{"compound": "Fm-3m LuS(100) on P41212 MgAs4(100)", "method": "r2SCAN+rVV10", "remark": "this method failed a lab check: work of separation", "W_sep [J/m2]": 1.07}